Calculated properties

When the cadmium palladium telluride Cd15PdTe15 [Pmn21, orthorhombic] is calculated with HSE06, the theoretical band gap with spin-orbit coupling is 0.82 eV. We ran vdW-DF on barium hexafluoridorhodate(IV) [R-3m, rhombohedral] and found that its magnetic moment is 0.1 μB/atom. When a Mg_Cu center in sulvanite-type copper tantalum sulfide [P-43m, cubic] is calculated with r2SCAN with HSE06 band edges, the unpaired electrons (charge +1) is 0.00 and the unpaired electrons (charge 0) is 1. We ran r2SCAN+SOC on BeGeP2 [I-42d, tetragonal] (remark: The undoped crystal's own electrons and holes change the coefficient by 10 μV/K or more up to 10¹⁸ per cm³ at 900 K, and the second set's often at heavier doping and lower temperature too. Those values hang on the gap, and on giving electrons and holes the same relaxation time. r2SCAN usually makes a gap too narrow. HSE06 gives these bands a gap of 1.58 eV) and found that its undoped Seebeck coefficient (a, 600 K) is -16 μV/K, its undoped Seebeck coefficient (a, 900 K) is 25 μV/K, its undoped Seebeck coefficient (c, 600 K) is 339 μV/K and its undoped Seebeck coefficient (c, 900 K) is 267 μV/K.